Simulation summary

| compound | symmetry | functional | result |
|---|---|---|---|
| AgPt5Zn6 | Cmmm, orthorhombic | r2SCAN meta-GGA | convex hull distance ΔE_hull 18 meV/atom; E_coh 3.88 eV atom⁻¹; Fermi-level density of states 0.21 per eV per atom; Sommerfeld parameter γ from the bare DOS at EF 6.1 mJ/(mol K²); ρ 14.23 g/cm3; formation energy with SOC -0.505 eV atom⁻¹ |
| As2BaCrPd | I-4m2, tetragonal | r2SCAN meta-GGA | convex hull distance ΔE_hull 0.0 meV/atom; E_coh 3.88 eV atom⁻¹; Fermi-level density of states 0.60 per eV per atom; Sommerfeld parameter γ from the bare DOS at EF 7.05 mJ/(mol K²); ρ 6.57 g/cm3 |
| AcF6Rb2 | Immm, orthorhombic | r2SCAN meta-GGA | convex hull distance ΔE_hull 101 meV/atom; E_coh 4.41 eV atom⁻¹; Fermi-level density of states 0.92 per eV per atom; Sommerfeld parameter γ from the bare DOS at EF 19.53 mJ/(mol K²); ρ 4.58 g/cm3; formation energy with SOC -3.284 eV atom⁻¹ |
| Mg2N4NbZr | P2/m, monoclinic | r2SCAN meta-GGA | convex hull distance ΔE_hull 69 meV/atom; E_coh 5.73 eV atom⁻¹; Fermi-level density of states 0.22 per eV per atom; Sommerfeld parameter γ from the bare DOS at EF 4.16 mJ/(mol K²); ρ 5.49 g/cm3 |
| FeIrRh4 | Pmmm, orthorhombic | r2SCAN meta-GGA | convex hull distance ΔE_hull 60 meV/atom; E_coh 5.63 eV atom⁻¹; Fermi-level density of states 1.25 per eV per atom; Sommerfeld parameter γ from the bare DOS at EF 17.76 mJ/(mol K²); ρ 13.38 g/cm3; formation energy with SOC -0.045 eV atom⁻¹ |
| CaNiIrSi2 | I-4m2 | r2SCAN meta-GGA | convex hull distance ΔE_hull 21 meV/atom; E_coh 5.46 eV atom⁻¹; Fermi-level density of states 0.41 per eV per atom; Sommerfeld parameter γ from the bare DOS at EF 4.85 mJ/(mol K²); ρ 7.23 g/cm3; formation energy with SOC -0.809 eV atom⁻¹ |
| Ga14SnZn | P4/mmm, tetragonal | r2SCAN meta-GGA | convex hull distance ΔE_hull 164 meV/atom; E_coh 2.62 eV atom⁻¹; Fermi-level density of states 0.36 per eV per atom; Sommerfeld parameter γ from the bare DOS at EF 13.6 mJ/(mol K²); ρ 6.55 g/cm3; formation energy with SOC 0.165 eV atom⁻¹ |
| SrFeRhGe2 | I-4m2 | r2SCAN meta-GGA | convex hull distance ΔE_hull 75 meV/atom; E_coh 4.46 eV atom⁻¹; Fermi-level density of states 0.39 per eV per atom; Sommerfeld parameter γ from the bare DOS at EF 4.60 mJ/(mol K²); ρ 6.91 g/cm3 |
| Ca2GaPd5Zn2 | P4/mbm, tetragonal | r2SCAN meta-GGA | convex hull distance ΔE_hull 59 meV/atom; E_coh 3.71 eV atom⁻¹; Fermi-level density of states 0.30 per eV per atom; Sommerfeld parameter γ from the bare DOS at EF 7.2 mJ/(mol K²); ρ 7.90 g/cm3 |
| AuBa3Sr | Cm, monoclinic | r2SCAN meta-GGA | convex hull distance ΔE_hull 17 meV/atom; E_coh 2.61 eV atom⁻¹; Fermi-level density of states 0.76 per eV per atom; Sommerfeld parameter γ from the bare DOS at EF 8.95 mJ/(mol K²); ρ 4.53 g/cm3; formation energy with SOC -0.342 eV atom⁻¹ |
| In2Ni3Sn | P6/mmm, hexagonal | r2SCAN meta-GGA | convex hull distance ΔE_hull 21 meV/atom; E_coh 3.89 eV atom⁻¹; Fermi-level density of states 0.59 per eV per atom; Sommerfeld parameter γ from the bare DOS at EF 8.34 mJ/(mol K²); ρ 8.55 g/cm3; formation energy with SOC -0.216 eV atom⁻¹ |
| GaMg4Si3 | Pmm2, orthorhombic | r2SCAN meta-GGA | convex hull distance ΔE_hull 109 meV/atom; E_coh 3.01 eV atom⁻¹; Fermi-level density of states 0.33 per eV per atom; Sommerfeld parameter γ from the bare DOS at EF 6.16 mJ/(mol K²); ρ 2.76 g/cm3 |
| Au2Ga2La | I4/mmm, tetragonal | r2SCAN meta-GGA | convex hull distance ΔE_hull 32 meV/atom; E_coh 4.02 eV atom⁻¹; Fermi-level density of states 0.42 per eV per atom; Sommerfeld parameter γ from the bare DOS at EF 4.95 mJ/(mol K²); ρ 10.58 g/cm3; formation energy with SOC -0.759 eV atom⁻¹ |
| MnCu2Au2 | C2/m | r2SCAN meta-GGA | convex hull distance ΔE_hull 35 meV/atom; E_coh 3.72 eV atom⁻¹; Fermi-level density of states 0.30 per eV per atom; Sommerfeld parameter γ from the bare DOS at EF 3.55 mJ/(mol K²); ρ 13.06 g/cm3; formation energy with SOC -0.161 eV atom⁻¹ |
| Ru3Sn5Y2 | Ibam, orthorhombic | r2SCAN meta-GGA | convex hull distance ΔE_hull 39 meV/atom; E_coh 4.79 eV atom⁻¹; Fermi-level density of states 0.22 per eV per atom; Sommerfeld parameter γ from the bare DOS at EF 5.3 mJ/(mol K²); ρ 8.36 g/cm3; formation energy with SOC -0.443 eV atom⁻¹ |
| BiPtSr | Pnma, orthorhombic | r2SCAN+rVV10 | convex hull distance ΔE_hull 0.0 meV/atom; E_coh 4.41 eV atom⁻¹; Fermi-level density of states 0.48 per eV per atom; Sommerfeld parameter γ from the bare DOS at EF 3.42 mJ/(mol K²); ρ 10.63 g/cm3; formation energy with SOC -0.810 eV atom⁻¹ |